DFT results

Formula; Space group; Functional; Remark; Result
MoNb4Zr; C2/m; r²SCAN; -; volume of the unit cell (12 atoms) 219.4 Å³
GaN4Sc3; C2/m; r²SCAN; -; "conventional cell volume 174.8 Å³; number of formula units Z 2"
ClISn; C2/m; rVV10; doubtful: it relaxed to a cell whose proportions differ from the given one's by over 8%; unit cell volume (Z = 4) 422.4 Å³
AsGeOs2Y; I4mm; SG4; -; "cell volume V (10 atoms) 174.1 Å³; volume per atom 17.41 Å³"
MgCdHg3S5; Imm2; PBEsol; -; unit-cell volume (20 atoms) 492.5 Å³
K2AlCl4F; P4/mmm; r2SCAN+rVV10; -; unit cell volume (8 atoms) 192.3 Å³
rock-salt InSe; -; r²SCAN; -; unit cell volume (8 atoms) 201.5 Å³
LaZnGa; P63/mmc; PET-OMat-S (machine-learned potential); -; "conventional cell volume 141.3 Å³; number of atoms in the cell 6"